compound, symmetry, functional, strongest IR peak position [1/cm], band strength A of the most intense IR absorption [km/mol], total infrared absorption intensity [km/mol], highest LO frequency of the IR-active modes [1/cm]
Ca₃PCl₃ perovskite, -, r2SCAN+rVV10 and r2SCAN, 205, 1424, 2531, 351
Ca1 Cr1 Cu1 S3, "P2₁/m, no. 11", r2SCAN and HSE06, 281, 524, 2329, 351
F6 Ga1 In1 V1, "P312, no. 149", r2SCAN+U and HSE06, 388, 833, 2126, 520
Se1 Te2, "R3m, no. 160", r2SCAN+rVV10 and r2SCAN, 77, 2160, 2205, 205